DFT results

- triclinic CuMo2Cl7 in P-1: r2SCAN+rVV10 largest site-resolved magnetic moment 1.61 μB, saturation magnetization 0.00 T
- monoclinic RbMn3CrO8 in Cm: r2SCAN+rVV10 largest site-resolved magnetic moment 2.53 μB, saturation magnetization 0.00 T, energy advantage of parallel spin alignment over the best alternative arrangement -31 meV per magnetic atom
- orthorhombic La2Cu in Cmcm: r2SCAN largest site-resolved magnetic moment 0.16 μB, saturation magnetization 0.05 T, magnitude of the spin polarization at the Fermi level 6 %, energy advantage of parallel spin alignment over the best alternative arrangement 100 meV per magnetic atom
- monoclinic LiNi4O5 in C2/m: r2SCAN+U largest site-resolved magnetic moment 1.67 μB, saturation magnetization 0.13 T, magnitude of the spin polarization at the Fermi level 100 %, energy advantage of parallel spin alignment over the best alternative arrangement -39 meV per magnetic atom
- rhombohedral NaIrF6 in R-3: r2SCAN (remark: the magnetic order is undecided) largest site-resolved magnetic moment 0.91 μB, saturation magnetization 0.20 T, energy advantage of parallel spin alignment over the best alternative arrangement 0.0 meV per magnetic atom
- hexagonal Gd3Si5 in P-62m: PBE largest site-resolved magnetic moment 6.97 μB, saturation magnetization 0.00 T, magnitude of the spin polarization at the Fermi level 0.0 %, energy advantage of parallel spin alignment over the best alternative arrangement -22 meV per magnetic atom
- Sr2BiFeO6 in Fm-3m: r2SCAN+U largest site-resolved magnetic moment 3.91 μB, saturation magnetization 0.00 T, energy advantage of parallel spin alignment over the best alternative arrangement -132 meV per magnetic atom
- LaCd in Pmma: r2SCAN (remark: the magnetic order is undecided) largest site-resolved magnetic moment 0.14 μB, saturation magnetization 0.06 T, magnitude of the spin polarization at the Fermi level 35 %, energy advantage of parallel spin alignment over the best alternative arrangement 3 meV per magnetic atom
- Ti3CoB2 in Pmm2: r2SCAN largest site-resolved magnetic moment 1.37 μB, saturation magnetization 0.10 T, magnitude of the spin polarization at the Fermi level 29 %, energy advantage of parallel spin alignment over the best alternative arrangement 1 meV per magnetic atom
- Mn5Rh7Te2 in R-3m: r2SCAN largest site-resolved magnetic moment 4.09 μB, saturation magnetization 1.43 T, magnitude of the spin polarization at the Fermi level 90 %, energy advantage of parallel spin alignment over the best alternative arrangement 13 meV per magnetic atom
- monoclinic CuCr3V2S8 in Cm: r2SCAN largest site-resolved magnetic moment 2.73 μB, saturation magnetization 0.00 T, energy advantage of parallel spin alignment over the best alternative arrangement -18 meV per magnetic atom
- monoclinic Cs2FeScO4 in C2: r2SCAN+U largest site-resolved magnetic moment 3.70 μB, saturation magnetization 0.00 T, energy advantage of parallel spin alignment over the best alternative arrangement -248 meV per magnetic atom
- cubic BaF in Fm-3m: PBE largest site-resolved magnetic moment 0.13 μB, saturation magnetization 0.16 T, magnitude of the spin polarization at the Fermi level 40 %, energy advantage of parallel spin alignment over the best alternative arrangement 39 meV per magnetic atom
- trigonal V2B4O7(BO3) in P321: PBE largest site-resolved magnetic moment 1.85 μB, saturation magnetization 0.37 T, magnitude of the spin polarization at the Fermi level 100 %, energy advantage of parallel spin alignment over the best alternative arrangement 0.0 meV per magnetic atom
- ThFe4P2 in P42/mnm: r2SCAN largest site-resolved magnetic moment 2.64 μB, saturation magnetization 1.12 T, magnitude of the spin polarization at the Fermi level 59 %, energy advantage of parallel spin alignment over the best alternative arrangement 57 meV per magnetic atom
- NaU2Cl6 in P-3: r2SCAN+rVV10 (remark: the magnetic order is undecided) largest site-resolved magnetic moment 3.09 μB, saturation magnetization 0.38 T, magnitude of the spin polarization at the Fermi level 100 %, energy advantage of parallel spin alignment over the best alternative arrangement 2 meV per magnetic atom
- Na2CoSe2 in Ibam: r2SCAN largest site-resolved magnetic moment 2.23 μB, saturation magnetization 0.00 T, energy advantage of parallel spin alignment over the best alternative arrangement -123 meV per magnetic atom
- hexagonal YRu3Si2 in P6/mmm: r2SCAN (remark: the magnetic order is undecided) largest site-resolved magnetic moment 0.37 μB, magnitude of the spin polarization at the Fermi level 13 %
- monoclinic LiMn2O3(OH)3 in Cm: r2SCAN largest site-resolved magnetic moment 2.42 μB, saturation magnetization 0.00 T, energy advantage of parallel spin alignment over the best alternative arrangement -17 meV per magnetic atom
- tetragonal NaLaCoO3 in P4/mmm: r2SCAN+U largest site-resolved magnetic moment 1.81 μB, saturation magnetization 0.15 T, magnitude of the spin polarization at the Fermi level 100 %
- K2NaOsO6 in Fm-3m: r2SCAN largest site-resolved magnetic moment 0.17 μB, saturation magnetization 0.08 T, magnitude of the spin polarization at the Fermi level 100 %, energy advantage of parallel spin alignment over the best alternative arrangement 4 meV per magnetic atom
- K2CuMnF6 in P4/mbm: r2SCAN+U largest site-resolved magnetic moment 4.18 μB, saturation magnetization 0.33 T, energy advantage of parallel spin alignment over the best alternative arrangement -67 meV per magnetic atom
- orthorhombic CrGe in Amm2: r2SCAN largest site-resolved magnetic moment 2.46 μB, saturation magnetization 0.00 T, magnitude of the spin polarization at the Fermi level 0.0 %, energy advantage of parallel spin alignment over the best alternative arrangement -179.2 meV per magnetic atom
- monoclinic NaCrHfTe4 in Cm: r2SCAN largest site-resolved magnetic moment 3.19 μB, saturation magnetization 0.00 T, energy advantage of parallel spin alignment over the best alternative arrangement -9 meV per magnetic atom